Calculated properties

We ran AM05 on MgGeN₂ [P3m1, #156] (+1.5% biaxial strain in the (0001) plane) and found that its cell volume per atom is 12.6 Å³ per atom.

We ran PBE on BaAu3 [Pm-3m] and found that its cell volume per atom is 25.3 Å³ per atom.

When MAX-phase Nb₂GaC is calculated with PBEsol, the cell volume per atom is 14.2 Å³ per atom.

We ran GFN1-xTB (tight binding) on B3 BeSe (at 5 GPa) and found that its cell volume per atom is 16.2 Å³ per atom.